With r2SCAN+rVV10, we obtain for NiSi(001)/TiGa3(112) a separation work of 2.71 J/m^2, a shortest nearest-neighbor distance across the interface of 2.41 Å and a ΔΦ (NiSi relative to TiGa3) of 0.36 eV.

With r2SCAN+U+rVV10, we obtain for triclinic C10H22MnN4O16P4 (P-1, triclinic) a valence band effective density of states N_v at 300 K of 7.6e+20 cm⁻³, an energy offset ΔE to the next same-spin valence band of 0.38 eV and a splitting between the highest spin-up and highest spin-down valence states of 1.14 eV.

With r2SCAN+rVV10, we obtain for trigonal Ca3 S1 Te2 (P-3m1, trigonal) (for T = 300 K) a cubic anharmonicity of the forces at classical thermal amplitudes as a percentage of the harmonic term of 19, a percentage contribution of four-phonon processes to the scattering of heat-carrying phonons of 8 and a Wigner coherence term as a percentage of total κ_L of 2.

With r2SCAN+rVV10, we obtain for orthorhombic Br1 Pu1 S1 (Pmmn, orthorhombic) a cell volume per atom of 30.1 Å³ per atom.

Calculations on triclinic Ag1 F6 Pb1 (P-1, triclinic) with DFT-r2SCAN (remark: doubtful: it relaxed to a cell whose proportions differ from the given one's by over 8%; without LO-TO splitting) yield a highest Γ-point phonon frequency of 523 cm⁻¹.

With DFT-r2SCAN, we obtain for monoclinic Bi1 N1 O5 Sr1 (Cm, monoclinic) a mean force-constant self-term for Sr of 111 N/m, a mean force-constant self-term for Bi of 265 N/m, a mean force-constant self-term for N of 934 N/m and a mean force-constant self-term for O of 287 N/m.

Calculations on Y2RuO6 (Pbca) with DFT-r2SCAN yield a formation energy of -2.61 eV/atom.

Calculations on Rb2Li2P2S6 (C2/m) with r2SCAN+rVV10 yield a n(Rb 4p) per atom summed over filled states of 6.0, a Rb 4p-band center vs. VBM (occupied states) of -10.10 eV, a n(P 3p) per atom summed over filled states of 2.9, a n(S 3p) per atom summed over filled states of 4.8 and a S 3p-band center vs. VBM (occupied states) of -2.03 eV.

Calculations on F migration by the vacancy mechanism in HfO2 (monoclinic, on O's site, paired with a vacancy of O, charge +1) with RPA+ on r2SCAN's orbitals (remark: this method missed its lab check) yield a migration barrier in the (1 0 0) plane of 3.04 eV.

With DFT-r2SCAN, we obtain for Cs2MgU3O12 (R-3m) a plasma energy ħω_p of 1.08 eV, a √⟨v_F²⟩ of 1.23 ×10⁵ m/s, a bulk resistivity × electron mean free path of 56.7 ×10⁻¹⁶ Ω m², a lowest free-carrier plasma energy of 0.95 eV, a largest intraband plasma frequency of 1.32 eV and a ρλ product along the best axis of 39.3 ×10⁻¹⁶ Ω m².

Calculations on KTl2AsI6 (R3) with r2SCAN+rVV10 yield an As 4s-band center vs. VBM (occupied states) of -10.01 eV, a n(As 4p) per atom summed over filled states of 2.6, a n(I 5p) per atom summed over filled states of 5.3 and an I 5p-band center vs. VBM (occupied states) of -1.33 eV.

With r2SCAN+D3(BJ), we obtain for monoclinic As2 Te5 (C2/m, monoclinic) (ε_biax = -1% in the (100) plane) a cell volume per atom of 31.7 Å³ per atom.